Computed values

HISS gives W3Hg intermetallic (Pm-3n) a theoretical energy band gap of 0.00 eV. AM05 predicts that CdCN2 (R-3m) has a theoretical energy band gap of 2.28 eV. AM05 predicts that YCo4Ga intermetallic (F-43m) has a theoretical energy band gap of 0.00 eV. DFT (r2SCAN) gives Co4AuAl5 intermetallic (P4/mmm) a theoretical energy band gap of 0.00 eV. DFT (r2SCAN) gives the zirconium aluminum nitride Zr6AlN (R-3) a theoretical energy band gap of 0.00 eV. DFT (LDA) predicts that KNO3-III has a theoretical energy band gap of 2.97 eV. hybrid DFT (HSE06) gives the strontium ruthenium indium oxide Sr2RuInO6 (Fm-3m) (remark: not the ground state) a theoretical energy band gap of 2.40 eV. In experiments on Bi2S3 (Pnma), the band gap is 1.3 eV (298 K). mTASK predicts that bismuthinite (Bi2S3) (Pnma) (on the r2SCAN+rVV10 structure) has a theoretical energy band gap of 2.45 eV. SCAN0 predicts that the scandium indium sulfide ScInS2 (R-3m) has a theoretical energy band gap of 1.72 eV. DFT-PBEsol predicts that Zn4HgSeTe4 (P1) has a theoretical energy band gap of 0.68 eV. DFT (r2SCAN) gives the strontium gold sulfide SrAu2S4 (I4_1/a) a theoretical energy band gap of 0.94 eV. DFT (LDA) gives Lu2Zr2O7 pyrochlore a theoretical energy band gap of 2.08 eV.